Computed values

We ran r2SCAN+rVV10 on Be3Al2Si6O18 beryl and found that its unit cell volume (Z = 2) is 675.1 Å³.

We ran PBE on Sn3Si4Ge in R3 and found that its unit cell volume (hexagonal axes) is 563.6 Å³ and its number of formula units Z is 3.

When SrTaAsS in P63mc is calculated with r2SCAN, the unit cell volume (8 atoms) is 168.2 Å³.

We ran MS-PBEl on RbLiCdO2 in P3m1 (remark: doubtful: the cell isn't fully relaxed) and found that its unit cell volume is 81.22 Å³ and its number of atoms in the cell is 5.

We ran LDA on half-Heusler LiZnAs and found that its unit cell volume is 195.4 Å³, its number of formula units Z is 4 and its volume per atom is 16.29 Å³.

We ran r2SCAN on Ca15CdIn31AlO64 in R3m and found that its unit cell volume (hexagonal axes, 336 atoms) is 4754 Å³.

We ran SevenNet-l3i5 (machine-learned potential) on Ga3InN4 in C2/m and found that its unit cell volume is 179.7 Å³ and its number of formula units Z is 2.

We ran PBEsol on ordered ScP0.5As0.5 in R-3m and found that its unit cell volume (hexagonal axes, 12 atoms) is 227.0 Å³.

When BaCa2RhO5 in Immm is calculated with r2SCAN, the unit cell volume (Z = 2) is 247.9 Å³.

When Mo2Te3 in P-1 is calculated with r2SCAN+rVV10, the unit cell volume (Z = 4) is 464.0 Å³.

When ScPtGa in P63/mmc is calculated with HSE06, the unit cell volume (6 atoms) is 102.5 Å³ and the volume per atom is 17.09 Å³.

When PbO2 in C2/m is calculated with r2SCAN+rVV10, the unit cell volume is 254.4 Å³ and the number of formula units Z is 6.

We ran PBE on face-centered cubic Au and found that its unit cell volume is 72.78 Å³ and its number of atoms in the cell is 4.

We ran HSE06 on ScAlTa2O8 in P2/m and found that its unit cell volume is 132.8 Å³, its number of formula units Z is 1 and its volume per atom is 11.07 Å³.

When La3Zn3SiGe2 in R32 is calculated with HSE06, the unit cell volume (hexagonal axes, 27 atoms) is 624.0 Å³.

When wurtzite AlN in P63mc is calculated with PBEsol+D3, the unit cell volume is 41.66 Å³, the number of formula units Z is 2 and the volume per atom is 10.41 Å³.